r2SCAN+rVV10 gives SiClF3 (P21) an enthalpy of formation of -2.92 eV/atom.

DFT-r2SCAN gives the (001) surface of Pd5Ge (C2/m) (ending in Pd over Ge) an E_vac − EF of 4.66 eV.